Calculated properties

tetragonal CaTiO3 (calcium titanium trioxide) (P4mm, #99) was studied in DFT-r2SCAN, where its unit cell volume equals 58.65 Å³ and its number of atoms in the cell equals 5.

Within DFT (LDA), MoTiSe3Te (P21/m) is found to have a unit cell volume (Z = 2) of 252.0 Å³.

Within r²SCAN+rVV10, orthorhombic BaAgAuSe2 (Cmme, #67) is found to have a unit cell volume (20 atoms) of 502.4 Å³ and a volume per atom of 25.12 Å³.

Within optB88-vdW, orthorhombic LiCu3 (Pmm2, #25) is found to have a unit cell volume (Z = 1) of 47.92 Å³.

CsCl-type NiMn was studied in PET-OMat-S (machine-learned potential), where its unit cell volume equals 24.71 Å³, its number of atoms in the cell equals 2 and its volume per atom equals 12.35 Å³.

Within DFT-r2SCAN, Li8Bi2Te (I4/mmm) is found to have a unit cell volume (Z = 2) of 440.9 Å³ and a volume per atom of 20.04 Å³.

orthorhombic Ba2TlIn (Amm2, #38) was studied in DFT-r2SCAN, where its unit cell volume (Z = 4) equals 591.4 Å³.

cubic AgI (silver monoiodide) (Fm-3m, #225) was studied in GFN1-xTB (tight binding), where its unit cell volume equals 231.4 Å³ and its number of atoms in the cell equals 8.

monoclinic Ti2TaCo3 (Cm, #8) was studied in EAM (force field), where its unit cell volume equals 339.1 Å³ and its number of formula units Z equals 4.

Nb3Ru4In (R-3m) was studied in r²SCAN+D3(BJ)-ATM, where its unit cell volume (hexagonal axes, Z = 3) equals 378.2 Å³.

Within MACE-MPA-0 (machine-learned potential), monoclinic Mg3Zn5S4Se4 (Pm, #6) is found to have a unit cell volume of 370.5 Å³ and a number of formula units Z of 1.

Within PET-OMat-S (machine-learned potential), orthorhombic SrMg (Cmmm, #65) is found to have a unit cell volume of 145.8 Å³, a number of formula units Z of 2 and a volume per atom of 36.45 Å³.

Within DFT-HSE06, Ti2TaVO8 (Imm2) is found to have a unit cell volume of 256.0 Å³, a number of atoms in the cell of 24 and a volume per atom of 10.67 Å³.

Within DFT-r2SCAN, orthorhombic Sc7Ru2Te2 (Imm2, #44) is found to have a unit cell volume of 483.8 Å³ and a number of atoms in the cell of 22.

Within PET-OMAD-S (machine-learned potential), triclinic GaPS2TeSe (P1, #1) is found to have a unit cell volume of 151.7 Å³ and a number of atoms in the cell of 6.

Within DFT-r2SCAN, rhombohedral RbK2Cu3P2 (R-3m, #166) is found to have a unit cell volume (hexagonal axes, Z = 3) of 567.9 Å³.